According to Boltzmann equation in r²SCAN, rhombohedral Al5Ga3O12 (R3) (temperature: 300) has an average κL at 300 K (BTE, r2SCAN) of 15.54 W/m·K, a lowest directional κL at 300 K (r2SCAN) of 14.4 W/m·K, a ratio of maximum to minimum directional lattice thermal conductivity at 300 K from the Boltzmann transport equation with the r2SCAN functional of 1.24, an average phonon broadening relative to mode frequency at 300 K from the BTE with the r2SCAN functional of 1.14 % and a ratio of coherence conductivity κc to total lattice thermal conductivity κL at 300 K (BTE with the r2SCAN functional) of 4.61 %.
At the Boltzmann equation in r²SCAN+rVV10 level, LiGa6Si (R-3m) (temperature: 300) shows an average κL at 300 K (BTE, r2SCAN) of 3.23 W/m·K, a lattice thermal conductivity along the least conductive direction at 300 K (BTE, r2SCAN) of 3.08 W/m·K, a ratio of maximum to minimum directional lattice thermal conductivity at 300 K from the Boltzmann transport equation with the r2SCAN functional of 1.14, an average phonon broadening relative to mode frequency at 300 K from the BTE with the r2SCAN functional of 3.87 % and a ratio of coherence conductivity κc to total lattice thermal conductivity κL at 300 K (BTE with the r2SCAN functional) of 7.25 %.